DFT results

Si0.89Al0.11O0.248N1.131 glass was studied in r2SCAN+rVV10 (remark: a learned potential made the glass), where its density equals 3.015 g/cm³, its Young's modulus equals 231.997 GPa, its mean coordination of the cations equals 4.063, its mean bond length equals 1.746 Å and its formation energy equals -1.396 eV/atom.

Within DFT (r2SCAN), ThZrO4 (No. 4) is found to have a density of 8.10 g/cm³, an energy above competing phases of 108 meV/atom and a cohesive energy of 7.67 eV/atom.

Within DFT (r2SCAN), HfAlC (No. 129) is found to have a density of 8.78 g/cm³, an energy above competing phases of 58 meV/atom, a cohesive energy of 6.54 eV/atom and a states at Fermi level of 0.22 per eV per atom.

LaTiRh (No. 129) was studied in DFT (r2SCAN), where its density equals 7.24 g/cm³, its cohesive energy equals 5.27 eV/atom and its states at Fermi level equals 1.096 per eV per atom.

Within r2SCAN+rVV10, a-Al20Zr14.6La7.1O35.6N22.8 (remark: a learned potential made the glass) is found to have a density of 4.708 g/cm³, a Young's modulus of 136 GPa, a mean coordination of the cations of 5.22, a mean bond length of 2.119 Å and a formation energy of -2.65 eV/atom.

Within r2SCAN+rVV10, amorphous Sn52In38Si10 oxide (remark: a learned potential made the glass) is found to have a density of 6.30 g/cm³.

Zn3CrN4 (No. 31) was studied in DFT (r2SCAN), where its density equals 5.60 g/cm³, its energy above competing phases equals -36 meV/atom and its cohesive energy equals 3.65 eV/atom.

Within rVV10, Hf2PtS3Se3 (No. 156) is found to have a density of 7.125 g/cm³, a mean distance to the nearest neighbour of 2.583 Å, a lattice constant a of 3.706 Å, a lattice constant c of 17.34 Å and a mean distance from the Pt site to its 6 nearest neighbours of 2.453 Å.

Within r2SCAN+U, CuTaO3 (R-3c) is found to have a density of 8.78 g/cm³ and an energy above competing phases of 47 meV/atom.

Sn6Sb12Se82 glass was studied in r2SCAN+rVV10 (remark: a learned potential made the glass), where its density equals 4.691 g/cm³, its Young's modulus equals 15.317 GPa, its mean bond length equals 2.507 Å and its formation energy equals -0.047 eV/atom.

Within r2SCAN+rVV10, amorphous As39S40Se21 (remark: a learned potential made the glass) is found to have a density of 3.55 g/cm³.

Within DFT (r2SCAN), ordered FeIr2Ga0.5Al0.5 (No. 123) is found to have a density of 14.9 g/cm³.

ZnNiGeO4 (Imma) was studied in r2SCAN+U, where its density equals 6.04 g/cm³.

Within DFT (r2SCAN), Fe5Ni3 (No. 155) is found to have a density of 8.114 g/cm³, a mean distance to the nearest neighbour of 2.321 Å, a lattice constant a of 6.400 Å, a lattice constant c of 7.882 Å and a mean distance from the Ni site to its 14 nearest neighbours of 2.633 Å.

Within DFT (r2SCAN), amorphous Co78Zr15B7 (remark: a learned potential made the glass) is found to have a density of 8.26 g/cm³.

Within r2SCAN+rVV10, KBa4O5 (No. 87) is found to have a density of 5.43 g/cm³, an energy above competing phases of 55 meV/atom, a cohesive energy of 4.86 eV/atom and a states at Fermi level of 0.74 per eV per atom.

Cr3Co3C (No. 227) was studied in DFT (r2SCAN), where its density equals 7.37 g/cm³, its cohesive energy equals 4.46 eV/atom and its states at Fermi level equals 0.737 per eV per atom.

Within DFT (r2SCAN), Sc4AlN3 (No. 194) is found to have a density of 3.76 g/cm³, an energy above competing phases of 38 meV/atom, a cohesive energy of 5.99 eV/atom and a states at Fermi level of 0.25 per eV per atom.

62ZrO2·38BaO glass was studied in r2SCAN+rVV10 (remark: a learned potential made the glass), where its density equals 5.18 g/cm³.

Within r2SCAN+rVV10, Rh2OS2 (P-3c1) is found to have a density of 6.69 g/cm³, an energy above competing phases of 89 meV/atom and a cohesive energy of 4.80 eV/atom.

LiLaTi2Te6 (No. 36) was studied in DFT (r2SCAN), where its density equals 5.32 g/cm³, its energy above competing phases equals 112 meV/atom and its cohesive energy equals 3.88 eV/atom.

Y6CoIr (No. 26) was studied in DFT (r2SCAN), where its density equals 6.07 g/cm³.

Within DFT (r2SCAN), RbSc2B2O2 (No. 187) is found to have a density of 4.32 g/cm³, a cohesive energy of 5.79 eV/atom and a states at Fermi level of 0.147 per eV per atom.

Within DFT (r2SCAN), Gd5Ge3C (No. 193) is found to have a density of 8.06 g/cm³, an energy above competing phases of 39 meV/atom, a cohesive energy of 5.14 eV/atom and a states at Fermi level of 0.63 per eV per atom.

25.9Nb2O5·51.9TiO2·22.2Ta2O5 glass was studied in r2SCAN+rVV10 (remark: a learned potential made the glass), where its density equals 5.28 g/cm³.

Si2Te (No. 63) was studied in vdW-DF-cx, where its density equals 4.02 g/cm³, its energy above competing phases equals 43 meV/atom and its states at Fermi level equals 0.19 per eV per atom.

77SnO2·13ZnO·10WO3 glass was studied in r2SCAN+rVV10 (remark: a learned potential made the glass), where its density equals 6.453 g/cm³, its Young's modulus equals 109.605 GPa, its mean coordination of the cations equals 5.619, its mean bond length equals 2.039 Å and its formation energy equals -1.779 eV/atom.

Within r2SCAN+rVV10, CoSc2AsI2 (P3m1) is found to have a density of 5.26 g/cm³, an energy above competing phases of 131 meV/atom and a cohesive energy of 4.35 eV/atom.

BaGdO3 (R-3c) was studied in DFT (r2SCAN), where its density equals 6.80 g/cm³.

Within DFT (r2SCAN), In2SnTe (No. 122) is found to have a density of 5.41 g/cm³, an energy above competing phases of 3 meV/atom and a cohesive energy of 2.82 eV/atom.

Within r2SCAN+U, La4MgMo2O12 (No. 2) is found to have a density of 6.17 g/cm³ and an energy above competing phases of 47 meV/atom.

Hf0.92Al0.08O1.261N0.466 glass was studied in r2SCAN+rVV10 (remark: a learned potential made the glass), where its density equals 9.50 g/cm³.